According to PET-OMat-S (machine-learned potential), rhombohedral MgGeN₂ (magnesium germanium nitride) in R3̄m, #166 has a lowest optical phonon at the zone centre (negative if imaginary) of 204.1 cm⁻¹, a mean lattice thermal conductivity at 300 K of 16.54 W/(m K), a lattice thermal conductivity across the c axis at 300 K of 17.94 W/(m K), a lattice thermal conductivity along the c axis at 300 K of 13.73 W/(m K) and a mean lattice thermal conductivity at 300 K with a single isotope of each element of 17.32 W/(m K).